DFT results

Compound & Space group & Functional & Result \\
\hline
perovskite strontium hafnium sulfide & Pnma, orthorhombic & r²SCAN & unit cell volume (20 atoms) 456.0 Å³ \\
WTeO₆ & P3, trigonal & MACE-MPA-0 (machine-learned potential) & cell volume (24 atoms) 305.5 Å³; volume per atom 12.73 Å³ \\
monoclinic copper germanium sulfide & Cc, monoclinic & r²SCAN & unit cell volume (24 atoms) 438.2 Å³ \\
ScNbNi₃Pt₃ & P6₃/mmc, hexagonal & r²SCAN & unit cell volume (16 atoms) 225.8 Å³ \\
Cu3O2(O2) & C2/c & r2SCAN+U+rVV10 & unit-cell volume 279.7 Å³; number of formula units Z 4 \\
chalcopyrite MgGeSb₂ & - & r²SCAN & volume of the conventional unit cell 503.1 Å³; number of formula units Z 4 \\
In4P & P-3m1 & PET-MAD-S 1.6 (machine-learned potential) & unit cell volume (Z = 1) 127.5 Å³ \\
GeSi₃ & I-42d, tetragonal & MACE-MPA-0 (machine-learned potential) & unit cell volume (16 atoms) 337.5 Å³ \\
Nb₂Fe₃Ru & R-3m, rhombohedral & r²SCAN & unit cell volume (hexagonal axes) 255.4 Å³; number of atoms in the cell 18 \\
LiMg₂ & P-62m, hexagonal & LDA & unit cell volume (Z = 2) 122.1 Å³ \\
TaNbC₂ & P4/mmm, tetragonal & WC & volume of the unit cell 44.05 Å³; number of atoms in the cell 4 \\
Cs₂NaSb & R3m, rhombohedral & r2SCAN+rVV10 & cell volume (hexagonal axes) 522.4 Å³; number of formula units Z 3 \\
InGaSSe & R3m, rhombohedral & PET-OMat-S+D3(BJ) (machine-learned potential) & volume of the unit cell (hexagonal axes, 12 atoms) 301.0 Å³ \\
Sr3NBi & P63/mmc & r²SCAN & unit cell volume (Z = 2) 296.7 Å³ \\
Li2AuH5 & I4mm & r²SCAN & unit cell volume 152.0 Å³; number of formula units Z 2 \\
MgZnO2 & P3m1 & LDA+U & unit-cell volume 45.81 Å³; number of formula units Z 1 \\
MgHg₂ZnSe₄ & R3m, rhombohedral & GGA-PBEsol & unit cell volume (hexagonal axes) 637.6 Å³; number of atoms in the cell 24 \\
In₂SSe₂ & Imm2, orthorhombic & r²SCAN & unit cell volume (10 atoms) 290.0 Å³; volume per atom 29.00 Å³ \\
CrBe₃₁C₁₆ & I-43m, cubic & r²SCAN & cell volume 669.1 Å³; number of formula units Z 2 \\
Sc₅GaS₄ & I4/m, tetragonal & r²SCAN & cell volume 367.8 Å³; number of formula units Z 2 \\
MgS & F-43m & AFQMC & unit-cell volume 180.2 Å³; number of formula units Z 4 \\
Mg₄HfZrFe₂Rh₈ & I4/mmm, tetragonal & GGA-PBEsol & unit cell volume 472.0 Å³; number of formula units Z 2 \\
Cu₂CaGeTe₄ & I-42m, tetragonal & PBEsol+D3 & volume of the unit cell 459.7 Å³; number of atoms in the cell 16; volume per atom 28.73 Å³ \\
Mg₅HgO₆ & P-6m2, hexagonal & LDA+U & cell volume (12 atoms) 143.7 Å³ \\
MnCu₂ & Fd-3m, cubic & GGA-PBE & volume of the conventional unit cell (Z = 8) 314.2 Å³; volume per atom 13.09 Å³ \\
hexagonal MnPtGa & P63/mmc & revPBE+D3 & unit-cell volume (6 atoms) 86.04 Å³; volume per atom 14.34 Å³ \\
Y₂NiP & Amm2, orthorhombic & r²SCAN & unit cell volume 162.5 Å³; number of atoms in the cell 8 \\
Fe₂IrNi & P4/mmm, tetragonal & GGA-PBE & conventional cell volume (8 atoms) 100.8 Å³ \\
Eu₂SnSeTe₂ & Immm, orthorhombic & PET-OMat-S (machine-learned potential) & unit-cell volume (Z = 2) 396.3 Å³; volume per atom 33.03 Å³ \\
FeNi₃S₄ & P-43m, cubic & MACE-MPA-0 (machine-learned potential) & conventional cell volume (Z = 1) 132.3 Å³ \\
Cd₃Te₂Se & Imm2, orthorhombic & r2SCAN+rVV10 & unit cell volume 388.9 Å³; number of formula units Z 2 \\
Hf₂Zr₂SnS₁₀ & C2/m, monoclinic & rVV10 & unit cell volume (Z = 2) 695.2 Å³ \\